First-principles data

* rhombohedral CH2CoO3 in R-3, rhombohedral: r2SCAN+U+rVV10 B0 23 GPa